Calculated properties

When a Co atom occupying an Ir lattice site (CoIr) in monoclinic Ca₃Ir₂Ge₄ in No. 12 (1 in every 8 substituted) is calculated with PBEsol, the lattice parameter a is 10.87 Å, the b-axis lattice constant is 4.282 Å, the lattice constant c is 8.106 Å, the avg. dopant–NN distance (4 neighbors) is 2.342 Å and the ΔV_atom/V_atom is -0.716 %.